First-principles data

Na3Tl3CoF8 (R-3m)
functional: r2SCAN+U
volume of the conventional unit cell (hexagonal axes, Z = 3): 747.4 Å³

CaZn5S4Se2 (P3m1)
functional: DFT (PBEsol)
volume of the conventional unit cell (Z = 1): 259.9 Å³

trigonal TmAgTe2 (P-3m1, trigonal)
functional: hybrid DFT (HSE06)
volume of the conventional unit cell (4 atoms): 113.2 Å³

triclinic CaHf15O31 (P1, triclinic)
functional: DFT (r2SCAN)
volume of the conventional unit cell (Z = 1): 559.8 Å³

V4AlGa (Cmmm)
functional: LAK
volume of the conventional unit cell: 172.1 Å³
number of formula units Z: 2

monoclinic BeCdHgZnS4 (Pm, monoclinic)
functional: hybrid DFT (HSE06)
volume of the conventional unit cell (8 atoms): 167.7 Å³

rock-salt BAs
functional: revTPSS
volume of the conventional unit cell (8 atoms): 95.28 Å³

Zr2WGe2Si4 (C222)
functional: PET-MAD-S 1.6 (machine-learned potential)
volume of the conventional unit cell (18 atoms): 285.2 Å³

tetragonal Ta5W4Co (P4/mmm, tetragonal)
functional: PET-OMat-S (machine-learned potential)
volume of the conventional unit cell: 165.9 Å³
number of atoms in the cell: 10
volume per atom: 16.59 Å³

trigonal CdHgTe2 (P3m1, trigonal)
functional: PET-OMAD-S (machine-learned potential)
volume of the conventional unit cell: 137.7 Å³
number of formula units Z: 1

monoclinic PbTcO3 (C2/c, monoclinic)
functional: DFT (r2SCAN)
volume of the conventional unit cell (Z = 12): 778.8 Å³

Ga2AlB3N6 (Amm2)
functional: PBE+D3(BJ)
volume of the conventional unit cell: 274.7 Å³
number of formula units Z: 2
volume per atom: 11.45 Å³

monoclinic LaHfSbO5 (P2_1/c, monoclinic)
functional: r2SCAN+rVV10
volume of the conventional unit cell: 454.1 Å³
number of formula units Z: 4

NbAl (P4/mmm)
functional: PET-OMat-S (machine-learned potential)
volume of the conventional unit cell: 33.98 Å³
number of atoms in the cell: 2

triclinic Mg2BrCl3 (P-1, triclinic)
functional: MACE-MPA-0+D3(BJ) (machine-learned potential)
volume of the conventional unit cell: 280.6 Å³
number of atoms in the cell: 12

InAl4N2P3 (I-4m2)
functional: r2SCAN+D4
volume of the conventional unit cell (20 atoms): 327.6 Å³

orthorhombic Sc2BeAs (Pmmn, orthorhombic)
functional: DFT (PBEsol)
volume of the conventional unit cell: 295.4 Å³
number of atoms in the cell: 16

orthorhombic Ta5Nb (Cmmm, orthorhombic)
functional: PET-OMat-S (machine-learned potential)
volume of the conventional unit cell: 219.2 Å³
number of formula units Z: 2

LiNbO3-type PbNiO3
functional: r2SCAN+U
volume of the conventional unit cell (hexagonal axes): 355.2 Å³
number of formula units Z: 6

WTeS (P63mc)
functional: DFT (r2SCAN)
volume of the conventional unit cell (6 atoms): 133.8 Å³
volume per atom: 22.30 Å³

CaTiH5 (Imma)
functional: DFT (r2SCAN)
volume of the conventional unit cell: 314.8 Å³
number of formula units Z: 4

SnZr3Ge4 (P-43m)
functional: DFT (PBE)
volume of the conventional unit cell (8 atoms): 239.8 Å³
volume per atom: 29.97 Å³

tetragonal SnMgO2 (P4mm, tetragonal)
functional: rVV10
volume of the conventional unit cell: 72.44 Å³
number of atoms in the cell: 4
volume per atom: 18.11 Å³

orthorhombic Sb2Fe2P3Cl3 (Pmm2, orthorhombic)
functional: DFT (PBEsol)
volume of the conventional unit cell: 196.7 Å³
number of atoms in the cell: 10